Computed values

Within r2SCAN, GdNiSb [No. 216] is found to have a Sb 5s orbital occupancy per atom of 1.5, a mean energy of the filled antimony 5s states measured from the valence band edge of -9.73 eV, a Sb 5p orbital occupancy per atom of 3.7 and a mean energy of the filled antimony 5p states measured from the valence band edge of -3.05 eV.
YRh2IrGa4 [No. 166] was studied in r2SCAN, where its interband contribution to ε2 at 3 eV equals 12 and its interband contribution to ε2 at 5 eV equals 7.1.
Within r2SCAN, Ba3Ga4O9(1 0 0) [No. 2] (outermost layer O, subsurface Ba, Ba, O and O) is found to have a height of occupied surface states above the valence-band maximum (VBM) of 0.18 eV and an average surface stress (fxx + fyy)/2 (positive in tension) of 0.4 N/m.
Within r2SCAN with HSE06 band edges, a Fe-for-Ca substitution in CaB4S7 [No. 31] is found to have an E_ZPL (hole capture, initial charge -1) of 2.47 eV, an E_rel (h⁺ capture at q = -1) of 0.37 eV, an average vibrational quantum for hole capture by a center of charge -1 of 42 meV, a lower bound to the Huang-Rhys S factor for hole capture at a centre in charge state -1 of 8.9, a ΔEb (classical, nonradiative hole capture, q = -1) of 2.96 eV and a luminescence peak if a centre of charge -1 captures a hole radiatively of 2.10 eV.
amorphous Zn46In32Ga22 oxide was studied in r2SCAN+rVV10 (remark: a learned potential made the glass; this method failed its lab check; its conductivities tend to be low), where its thermal conductivity (Allen-Feldman, 600 K) equals 0.857 W m-1 K-1.
Within r2SCAN, TaCu2 [P6/mmm] is found to have a calculated electronic band gap of 0.00 eV.
GaAlO3 [No. 155] was studied in r2SCAN, where its average linear thermal expansion coefficient at 1000 K equals 8.8 ppm/K and its average linear thermal expansion coefficient at 1300 K equals 9.0 ppm/K.
CaRu2B6 [No. 71] was studied in r2SCAN, where its avg. Bader vol. (Ca) equals 11.8 Å³, its avg. Bader vol. (Ru) equals 13.7 Å³ and its avg. Bader vol. (B) equals 8.3 Å³.
Within r2SCAN, BaAu4In3 [P4/mmm] is found to have a calculated electronic band gap of 0.00 eV.
Within r2SCAN, MgTiTeO6 [No. 163] (at 300 K) is found to have a lattice thermal conductivity along the a axis of 8.1 W m-1 K-1, a LTC along the b-axis of 8.1 W m-1 K-1 and a lattice thermal conductivity along the c axis of 5.2 W m-1 K-1.
Within r2SCAN+rVV10 shifted to the HSE06 gap, Tc(HF2)F4 [No. 2] is found to have a calculated absorption threshold measured from the band-gap energy of 0.06 eV, an absorption threshold for vertical transitions at α = 10 μm⁻¹ of 5.41 eV, an α_direct at λ = 589 nm of 0.00 per μm and an ideal solar cell efficiency for a 0.5 μm thick absorber with direct absorption only of 7.2 %.
Within r2SCAN, ScHfPt6 [No. 166] is found to have a net spin moment of 0.00 μB/atom.
AuInSn [No. 2] was studied in r2SCAN, where its DOS at EF with SOC equals 0.29 per eV per atom.
Within r2SCAN+rVV10, ordered Hg0.5Cd0.5Se [No. 115] is found to have a ratio of bulk to shear moduli (K/G) of 4.00, a longitudinal wave velocity of 3.24 km/s, a shear wave velocity of 1.40 km/s, a vm of 1.58 km/s, a Debye temp. of 154 K and a lower limit of lattice thermal conductivity of 0.36 W m-1 K-1.
Within r2SCAN, ordered Hf1.5Zr0.5N [No. 12] is found to have a C11 of 334 GPa, a C12 of 63.4 GPa, a C13 of 158 GPa, a C22 of 359 GPa, a C23 of 108 GPa and a C33 of 266 GPa.
PtGaCrO6 [P42nm] (at 300 K) was studied in r2SCAN (remark: metallic, and in good metals electrons carry most of the heat; the lattice part leaves out scattering by electrons, so may be too high), where its grain-interior phonon thermal conductivity parallel to a at 100 nm grain size equals 11 W m-1 K-1, its intragranular κ_lat along the b axis (grain size 100 nm) equals 11 W m-1 K-1 and its κL along c in a single 100 nm grain equals 12 W m-1 K-1.